Simulation summary

Compound & Space group & System & Theory & Remark & Result \\
\hline
chalcopyrite CuGaS$_{2}$ & - & H interstitial & DD-RSH-CAM & - & transition level above valence band (+1/-1) 1.76 eV; transition level below conduction band (+1/-1) 1.00 eV \\
CaBr2·6H2O & P321 & Cl on O's site, site 3e at 0.3 0 0 & HSE06 hybrid DFT & - & transition level above valence band (+1/-1) 2.13 eV; transition level below conduction band (+1/-1) 3.24 eV \\
β-GeSe$_{2}$ & P2$_{1}$/c, no. 14 & Se self-interstitial & HSE06 hybrid DFT & - & transition level above valence band (+2/0) 0.28 eV; transition level below conduction band (+2/0) 2.23 eV \\
Ge$_{3}$O$_{4}$ & P4$_{2}$/mbc, no. 135 & Cl substituting for O, Wyckoff position 8g (0.33, 0.83, 0.25) & HSE06 hybrid DFT & - & transition level above valence band (+1/0) 2.32 eV; transition level below conduction band (+1/0) 0.86 eV; transition level above valence band (0/-1) 2.55 eV; transition level below conduction band (0/-1) 0.63 eV \\
ordered In$_{1.5}$Al$_{0.5}$O$_{3}$ & R-3, no. 148 & H interstitial & HSE06 hybrid DFT & - & transition level above valence band (+1/0) 3.31 eV; transition level below conduction band (+1/0) 0.03 eV \\
ordered In$_{0.5}$Al$_{0.5}$Sb & I-42d, no. 122 & O substituting for Sb & HSE06 hybrid DFT & - & transition level above valence band (+1/-1) 0.64 eV; transition level below conduction band (+1/-1) 0.69 eV \\
alpha-Al$_{2}$O$_{3}$ & R-3c, no. 167 & Al vacancy & r2SCAN meta-GGA & the host may rearrange around v_Al(+1); v_Al can rearrange into a lower defect & transition level above valence band (+1/0) 0.30 eV \\
AuAsO4 & C2/c & Si on As's site & r²SCAN with HSE06 band edges & - & transition level above valence band (0/-1) 1.58 eV; transition level below conduction band (0/-1) 2.13 eV \\